With TM, we obtain for Zn2CdSeTe2 in P3m1 a hole mass (harmonic mean over directions) of 0.220 m_e.

With DFT (r2SCAN), we obtain for intermetallic WBe12 in I4/mmm a states at Fermi level with spin-orbit coupling of 0.09 per eV per atom and a cohesive energy with spin-orbit coupling of 4.19 eV/atom.